With r2SCAN meta-GGA, we obtain for intermetallic CoAl2 [P4/mmm] an energy above hull of 79 meV/atom, a cohesive energy of 4.33 eV/atom, a states at Fermi level of 0.45 per eV per atom, an unenhanced Sommerfeld coefficient of 3.15 mJ/(mol K²) and a density of 4.27 g/cm³. With r2SCAN meta-GGA, we obtain for Ti6ZnIn [Pm-3] an energy above hull of 28 meV/atom, a cohesive energy of 4.14 eV/atom, a states at Fermi level of 0.55 per eV per atom, an unenhanced Sommerfeld coefficient of 10.48 mJ/(mol K²) and a density of 5.69 g/cm³.